First-principles data

With PBEsol+SOC, we obtain for La₂Ru₃CoZn₄ [P4̄m2] a density of states within about 0.2 eV of the Fermi energy of 1.131 states/eV per atom, a largest local spin magnetic moment μ_spin of 1.000 μB and a maximum absolute site-resolved orbital moment m_orb of 0.108 μB.

With DFT (r2SCAN), we obtain for YAlSi [P-6m2] an unscreened intraband plasma energy of 2.16 eV, a minimum principal-axis bare plasma energy ħω_p,min of 2.09 eV, an energy of the lowest-lying plasmon of 15.29 eV, a solar absorptivity of the opaque material of 43 %, a visible transmittance T_vis at a film thickness of 10 nm of 20 % and a spectral extent of optical hyperbolicity of 0.00 eV.

With DFT (r2SCAN), we obtain for Hf₂ZrMn₉ [R3̄m] an elastic tensor component C11 of 183 GPa, an elastic tensor component C12 of 17.1 GPa, an elastic tensor component C13 of 34.0 GPa, an elastic tensor component C33 of 188 GPa, an elastic tensor component C44 of 67.9 GPa and an elastic tensor component C14 of 3.2 GPa.

With r2SCAN+rVV10, we obtain for the (100) surface plane of NiAsO₄ [I4₁md] (9.3 Å thick) a magnetic moment of 0.17 μB/atom.

Calculations on Rb₂Cd₃(SO₄)₃(OH)₂·2H₂O [Cmc2₁] with hybrid DFT (HSE06) yield a theoretical E_g of 5.22 eV.

With r2SCAN+rVV10, we obtain for C₁₄H₁₂Br₂CdN₄S₂ [P1̄] a 4d-projected electron count per Cd site in the occupied bands of 10, an occupied Cd 4d band centre relative to the VBM of -7.32 eV, a 2p-projected electron count per C site in the occupied bands of 2.6, an occupied C 2p band centre relative to the VBM of -5.15 eV, a 2p-projected electron count per N site in the occupied bands of 3.4 and an occupied N 2p band centre relative to the VBM of -4.70 eV.

With GW (G₀W₀@r2SCAN), we obtain for Mg₃CdS₄ [P4̄3m] a theoretical smallest valence-to-conduction band separation at the same k-point of 4.55 eV, a spectral weight of the quasiparticle peak at the VBM of 0.78, a CBM quasiparticle weight Z of 0.82, a theoretical band-gap energy (incl. SOC) of 4.53 eV and a theoretical lowest direct energy gap with spin–orbit effects of 4.53 eV.

Calculations on MnCo₂ [Fd3̄m] with SevenNet-0 (machine-learned potential) yield a lowest Γ-point phonon frequency excluding acoustic modes (imaginary reported as negative) of 28.93 cm-1.

Calculations on Pd₁₂Pt₃Ag [P4/mmm] with DFT (r2SCAN) yield a magnetic moment of 0.34 μB/atom.

With hybrid DFT (HSE06), we obtain for Ag2HfF7 [C2/c] a theoretical E_g of 0.75 eV.

Calculations on Pb₅ZnSe₆ [C2/m] (uniaxially strained by +2% along [001]) with DFT (r2SCAN) yield a volume of 28.4 Å³/atom.

Calculations on YInGaSn [Pmmm] with DFT (r2SCAN) yield a modulus of rigidity of 30.0 GPa, a Young's modulus (Y) of 78.0 GPa, a Poisson ratio (ν) of 0.30, a crystal density of 6.99 g cm⁻³, an incompressibility K of 65.5 GPa and an A^U of 0.24.

With r2SCAN+rVV10, we obtain for PbICl [Pnma] a modulus of rigidity of 12 GPa and a Young's modulus (Y) of 32 GPa.

Calculations on YSc₂Zn₂ [P4/mbm] with DFT (r2SCAN) yield a (ρλ)_max (worst transport axis) of 42.8 ×10⁻¹⁶ Ω m².

With r2SCAN+rVV10, we obtain for Ag(C₆H₆N₄)(PF₆) [P1̄] an elastic tensor component C24 of 7.9 GPa, an elastic tensor component C25 of -1.0 GPa, an elastic tensor component C26 of -28.4 GPa, an elastic tensor component C34 of 8.3 GPa, an elastic tensor component C35 of -0.8 GPa and an elastic tensor component C36 of -0.9 GPa.

With hybrid DFT (HSE06), we obtain for ZnAu₂Al [P4/mmm] (using the MgAu₂Al cell parameters) a density of states within about 0.2 eV of the Fermi energy of 0.213 states/eV per atom and an average v_F of 12.54 10⁵ m/s.

With r2SCAN+U, we obtain for a random solid solution of Mo₀.₅Rh₀.₅O₂ [P4₂/mnm] a formation energy from the elements of -1.58 eV/atom.

Calculations on Hf₅In₂N₃ [R3̄m] with PET-OMat-S (machine-learned potential) yield an incompressibility of 153 GPa.

With DFT (r2SCAN), we obtain for Mg8CuAu2 [C2/m] an elastic tensor component C11 of 86.4 GPa, an elastic tensor component C12 of 34.9 GPa, an elastic tensor component C13 of 33.3 GPa, an elastic tensor component C22 of 119 GPa, an elastic tensor component C23 of 48.5 GPa and an elastic tensor component C33 of 94.2 GPa.

With DFT (r2SCAN), we obtain for Ag₂CdGaF₈ [P2/m] an effective mass of electrons along the crystallographic b axis of 4.4 mₑ and a m_e* at 3° from [101] of 17 mₑ.

Calculations on SrCoTeO₆ [C2] with r2SCAN+U yield an unsigned on-site spin magnetic moment (Co, w/ SOC) of 0.94 μB.

Calculations on Co₃OF₅ [P1̄] with r2SCAN+U yield an absolute difference between majority- and minority-spin VBM energies of 0.11 eV and a conduction band edge splitting ΔE_c between spin channels of 2.18 eV.

Calculations on VBe8Sn7As16 [I-4] with DFT (r2SCAN) yield a formation energy from the elements of -0.22 eV/atom.

Calculations on MnAlB4 [P6/mmm] with DFT (r2SCAN) yield a magnetic moment of 0.00 μB/atom.

With r2SCAN+U, we obtain for CsLiCeCl₅ [C2/c] a magnitude of the Li quadrupole coupling constant of 0.021 MHz and a highest NQR transition frequency for Li of 0.012 MHz.

With DFT (r2SCAN), we obtain for Hg₃OCl₄ [P2₁3] (at T = 300 K) a wavenumber below which modes carry 50% of the heat in a polycrystal with 100 nm grains of 16 cm-1 and a wavenumber below which modes carry 90% of the heat in a polycrystal with 100 nm grains of 34 cm-1.

With DFT (r2SCAN), we obtain for Sr₂Al₃Ge [Pmm2] an average net Bader charge per Sr atom of 1.36 e, an average net Bader charge per Al atom of -0.15 e and an average net Bader charge per Ge atom of -2.28 e.

With HSE06+BSE, we obtain for lanthanum indium oxide [P6₃/mmc] a RI at 589 nm (incl. excitons) of 2.106.

With DFT (r2SCAN), we obtain for K3ScU2O9 [P-3m1] a principal component of the electric field gradient at the scandium site of 0.131 ×10²¹ V/m², an EFG asymmetry parameter η at the Sc site of 0.00, a magnitude of the Sc quadrupole coupling constant of 0.699 MHz, a highest NQR transition frequency for Sc of 0.150 MHz, a principal component of the electric field gradient at the uranium site of 2.11 ×10²¹ V/m² and an EFG asymmetry parameter η at the U site of 0.00.

With r2SCAN+U, we obtain for Sr3Ni2O5 [Immm] (at 600 K) a median mean free path Λ of thermal energy carriers of 10 nm, a median group velocity of heat-carrying phonons of 3.4 km s⁻¹ and a median lifetime of the phonons responsible for heat conduction of 2.7 ps.

Calculations on Hf3CuAu2Zn3 [P-62m] with DFT (r2SCAN) yield an elastic tensor component C11 of 234 GPa, an elastic tensor component C12 of 93.1 GPa, an elastic tensor component C13 of 118 GPa, an elastic tensor component C33 of 192 GPa and an elastic tensor component C44 of 97.9 GPa.

With DFT (r2SCAN), we obtain for Pb₅Ge₂Sn₃ [Imm2] a formation energy from the elements of 0.17 eV/atom.